When MgInN (space group No. 74) is calculated with PET-MAD, harmonic, at constant volume, on a structure that the potential relaxed and DFT didn't, the MLIP harmonic CV(298 K) is 61.5 J/(mol K).
When Mg2ZnTe3 (space group Cc) is calculated with r2SCAN+rVV10, the phonon entropy at 50 K is 40.8 J/(mol K), the phonon entropy at 100 K is 96.0 J/(mol K), the phonon entropy at 200 K is 178.2 J/(mol K), the phonon entropy at 298 K is 233.4 J/(mol K), the phonon entropy at 600 K is 334.8 J/(mol K) and the phonon entropy at 1000 K is 411.0 J/(mol K).
When Sc4CoAg3 (space group P4/mmm) (+3.6% uniaxial strain along [001]) is calculated with PBEsol+DMFT, the γel is 18.320 mJ/(mol K²).
We ran PBEsol+DMFT on the (111) surface of NbMo (space group Fd-3m) (11.1 Å film) and found that its γel is 3.580 mJ/(mol K²).
We ran r²SCAN on HfZrAl2 (space group Amm2) and found that its energy above the ground-state hull is 33 meV per atom, its crystal binding energy relative to isolated atoms is 5.29 eV atom⁻¹, its DOS at the Fermi level is 0.55 per eV per atom, its bare Sommerfeld coefficient is 5.16 mJ/(mol K²), its crystal density is 7.00 g cm⁻³ and its ΔHf (incl. SOC) is -0.485 eV atom⁻¹.
We ran r²SCAN on CaLa14Sc (space group No. 123) and found that its energy above the ground-state hull is 14 meV per atom, its crystal binding energy relative to isolated atoms is 3.81 eV atom⁻¹, its DOS at the Fermi level is 1.17 per eV per atom, its bare Sommerfeld coefficient is 44.0 mJ/(mol K²) and its crystal density is 5.61 g cm⁻³.
When amorphous tantalum-nickel-silicon-boron (62 at.% Ta, 7 at.% Ni, 23 at.% Si and 8 at.% B) is calculated with r²SCAN (remark: a learned potential made the glass), the DOS at the Fermi level is 0.52 per eV per atom and the bare band specific-heat coefficient γb is 1.4 ×10⁻⁴ k_B/K per atom.
When Ca2Ag3Sn5 (space group No. 36) is calculated with r²SCAN, the energy above the ground-state hull is 79 meV per atom, the crystal binding energy relative to isolated atoms is 3.17 eV atom⁻¹, the DOS at the Fermi level is 0.39 per eV per atom, the bare Sommerfeld coefficient is 9.1 mJ/(mol K²), the crystal density is 6.72 g cm⁻³ and the ΔHf (incl. SOC) is -0.261 eV atom⁻¹.
When RuCo2Cu (space group No. 119) is calculated with PBEsol+DMFT, the γel is 38.756 mJ/(mol K²).
We ran r²SCAN on Nb2Co2Al (space group No. 127) and found that its energy above the ground-state hull is 154 meV per atom, its crystal binding energy relative to isolated atoms is 5.39 eV atom⁻¹, its DOS at the Fermi level is 0.48 per eV per atom, its bare Sommerfeld coefficient is 5.70 mJ/(mol K²) and its crystal density is 7.57 g cm⁻³.
When YSc3Hf (space group P-1) is calculated with r²SCAN, the energy above the ground-state hull is 72 meV per atom, the crystal binding energy relative to isolated atoms is 4.44 eV atom⁻¹, the DOS at the Fermi level is 0.96 per eV per atom, the bare Sommerfeld coefficient is 11.35 mJ/(mol K²), the crystal density is 5.20 g cm⁻³ and the ΔHf (incl. SOC) is 0.069 eV atom⁻¹.
When melt-quenched amorphous Pb-Zr-O (cation ratio Pb:Zr = 50:50) is calculated with r2SCAN+rVV10 (remark: a learned potential made the glass), the lattice vibrational entropy at room temperature is 3.13 k_B per atom and the ZPVE is 55.2 meV per atom.